According to GGA-PBEsol, Fe4CoGa5 [P4/mmm] (remark: another spin order may be lower) has a net magnetic moment of 2.46 μB/formula unit.
According to DFT-LDA, SnCoCu<sub>4</sub>SiS<sub>7</sub> [P1] (remark: not the ground state) has a net magnetic moment of 2.98 μB/formula unit.
According to r²SCAN, HfTa2B2 [P42/mnm] has a net magnetic moment of 0.00 μB/formula unit.
According to HSE, LaNiO6I [P312] (remark: other calculations of this phase find no net moment) has a net magnetic moment of 2.00 μB/formula unit.